Computed values

YBS₃O₁₂ (#15), Be_B defect | r2SCAN with HSE06 band edges (remark: further charges may be stable) | spectral width of the emission at T = 300 K (e⁻ capture, initial q = 0): 0.89 eV
MgCd₃S₄ (#215), Sᵢ defect | r2SCAN+rVV10 with HSE06 band edges | spectral width of the emission at T = 300 K (e⁻ capture, initial q = +1): 0.38 eV
ilmenite-type LiNbO₃, Cl_O defect | r2SCAN with HSE06 band edges | spectral width of the emission at T = 300 K (h⁺ capture, initial q = 0): 0.70 eV
Sr₃P₆O₆N₈ (#147), F_O defect | r2SCAN with HSE06 band edges (remark: further charges may be stable) | spectral width of the emission at T = 300 K (e⁻ capture, initial q = 0): 0.89 eV